Within r²SCAN, Ba₂Ag₁₅Ga₂ in No. 166 is found to have a reflectance at 450 nm of 65 %, a reflectance at 550 nm of 72 %, a reflectance at 633 nm of 76 % and a reflectance at 650 nm of 76 %.
Within r²SCAN with HSE06 band edges, a F-on-O substitution (FO) in perovskite yttrium orthoscandate (Wyckoff site 4c, atomic coordinates 0.44, 0.25, 0.63) (remark: further charges may be stable) is found to have an unpaired electron count at charge +1 of 0.00 and an unpaired electron count at charge 0 of 1.